| crystal | symmetry | method | remark | result |
|---|---|---|---|---|
| VHfO4 | P-4m2, No. 115 | mBJ | another spin order may be lower | magnetic moment 1.00 μB/formula unit |
| Ni3Co | P4/mmm, No. 123 | vdW-DF2 | - | net magnetic moment 3.48 μB per formula unit |
| TaFe2Rh | P4/nmm | r2SCAN | the magnetic order is undecided | net moment per formula unit 4.8 μB |
| Ca5MgFe4(CO2)2(CO3)12 | P-1 | r2SCAN | - | net magnetic moment per f.u. 0.00 Bohr magnetons |
| Tl2MgCa | Fm-3m, No. 225 | PBEsol | - | total spin moment 0.00 μB per formula unit |
| Fe9ZnAl17 | I4mm | r2SCAN | - | net moment per formula unit 0.00 μB |
| Li2RaZrS4 | I-42m | r2SCAN | - | total magnetic moment 0.00 μB/formula unit |
| Na2CoSnI6 | R3 | PBEsol | another spin order may be lower | magnetic moment 2.36 μB per formula unit |
| cementite-type Pd3Si | - | r2SCAN | - | total magnetic moment per formula unit 0.00 μB |
| CdCl2-type NiCl2 | R-3m | PBE+U | - | magnetic moment per formula unit 2.00 μB |
| Er11Ga2Si10 | Immm | r²SCAN+rVV10 | 4f moments left out | total magnetization 0.00 μB per formula unit |
| Mn3Rb4O6 | P-1, No. 2 | r2SCAN | - | total spin moment 0.00 μB per formula unit |
| SnZnEu | Imm2, No. 44 | r²SCAN+rVV10 | - | net magnetic moment 0.00 μB per formula unit |
| MgAl2GeN4 | Pmn21 | HSE06 | - | magnetic moment 0.00 μB/formula unit |
| Ru2MnSb | P4/mmm, No. 123 | PBEsol | other calculations of this phase find no net moment | net magnetic moment per f.u. 3.9 Bohr magnetons |
| Cu2PtNi | C2/m, No. 12 | r2SCAN | - | net moment 0.00 μB/formula unit |
| Ca15EuO32 | C2, No. 5 | r2SCAN | the magnetic order is undecided | total spin moment 7.00 μB/formula unit |
| AgNi3 | Pm-3m, No. 221 | PBEsol | another spin order may be lower | magnetic moment per formula unit 1.49 μB |
| PdCs3ClF4 | Imm2, No. 44 | r²SCAN+rVV10 | - | magnetic moment 0.00 μB/formula unit |
| Ga3Mn4V2 | P-3m1, No. 164 | r2SCAN | - | total spin moment per formula unit 0.00 μB |
| OsRb2O4 | Amm2, No. 38 | r2SCAN | - | net moment per formula unit 0.00 μB |
| In2FeZr6 | P-62m, No. 189 | BEEF-vdW | - | magnetic moment 0.00 μB/formula unit |
| InTlIr4U4 | P4/m, No. 83 | EV93 | another spin order may be lower | net moment 5.91 μB/formula unit |
| Zn2RuCr | P4mm, No. 99 | r2SCAN | - | net magnetic moment per f.u. 0.00 Bohr magnetons |